First-principles data

crystal, symmetry, theory, remark, total spin moment [μB per formula unit]
SnMoO₄, "Cmmm, #65", DFT (r2SCAN), the magnetic order is undecided, 2.00
Nd4As3Se, I4/mmm, r2SCAN+rVV10, 4f moments left out, 0.00
HfSnO4, I41/a, HSE06+D3, -, 0.00
MgCoSe3, C2/m, r2SCAN+rVV10, -, 0.00
FeSbO₄, "Cm, #8", DFT (r2SCAN), -, 1.67
MnSi₂, "P6₂22, #180", DFT-PBEsol, -, 1.00
La₂O₂(CN₂), "Fmmm, #69", DFT (r2SCAN), -, 0.00
CePd₂Al₂In₆, "C2/m, #12", rVV10, another spin order may be lower, 1.04
Y6Co4NiPd, I4/mmm, optB86b-vdW, another spin order may be lower, 2.16
Ba2Al5As5, P3m1, DFT (r2SCAN), -, 0.00
Ruddlesden–Popper Ba₃Sn₂O₇, -, r2SCAN+rVV10, -, 0.00
V2WCr3, Cmmm, DFT (r2SCAN), -, 1.34
La₂MgFeO₆, "C2/m, #12", r2SCAN+U, -, 0.00
FeCoNi₂, "Pmmm, #47", DFT-PBE, another spin order may be lower, 5.48
cubic Hf3N4, I-43d, r2SCAN+rVV10, -, 0.00
LaSc₁₅In₃₂O₇₂, "P3, #143", DFT (r2SCAN), -, 0.00
FeNiSb, "F4̄3m, #216", DFT (r2SCAN), -, 0.00
Nb₂Mn₃Fe, "P6₃/mmc, #194", DFT (r2SCAN), -, 0.00
NaHgF₆, "I4̄, #82", DFT (r2SCAN), -, 0.00
Ba3AsAt3, P21/m, DFT (r2SCAN), -, 0.00
Sr₂YCu₃O₆, "P4/mmm, #123", DFT (r2SCAN), -, 0.00
HfCrAl₆, "P4/mmm, #123", DFT (r2SCAN), other calculations of this phase find no net moment, 2.46
Fe6Ga3AlV2, Immm, DFT-PBEsol, another spin order may be lower, 1.15
ZnBi₂, "P4₁2₁2, #92", DFT (r2SCAN), -, 0.00